Simulation summary

Compound & Space group & Theory & Remark & Result \\
\hline
Ta4FeCu3 & P4/mmm & DFT-PBEsol & - & unit cell volume 115.1 Å³; number of atoms in the cell 8 \\
ordered AuZn0.5Cd0.5 & P2/m & DFT-PBEsol & - & unit cell volume (4 atoms) 68.05 Å³ \\
MnFe8Pt3 & P2/m & DFT (r2SCAN) & not the ground state; doubtful: it relaxed to a cell whose proportions differ from the given one's by over 8% & unit cell volume 159.3 Å³; number of formula units Z 1; volume per atom 13.27 Å³ \\
HfNbPtS6 & P3m1 & r²SCAN+rVV10 & - & unit cell volume (9 atoms) 183.0 Å³ \\
ZnAlSbTe & Pmn2_1 & r²SCAN+rVV10 & - & unit cell volume (Z = 2) 229.2 Å³ \\
FeCo2Cu & P4/mmm & DFT (LDA) & - & unit cell volume 41.67 Å³; number of atoms in the cell 4; volume per atom 10.42 Å³ \\
Li2O & Pnma & DFT (r2SCAN) & - & unit cell volume 90.91 Å³; number of atoms in the cell 12 \\
Zr6ZnGa & Fm-3m & DFT (r2SCAN) & - & unit cell volume (Z = 4) 655.0 Å³ \\
MgBe3TiB3P3O18 & P-6c2 & hybrid DFT (HSE06) & - & unit cell volume 604.9 Å³; number of atoms in the cell 58 \\
YSc2InN4 & P-42m & DFT (r2SCAN) & - & unit cell volume 124.9 Å³; number of atoms in the cell 8; volume per atom 15.62 Å³ \\
MgAg2GeSSe3 & Cm & DFT (r2SCAN) & - & unit cell volume (Z = 2) 399.1 Å³ \\
LaBi2O4Cl & P4/mmm & r²SCAN+rVV10 & - & unit cell volume (8 atoms) 140.4 Å³ \\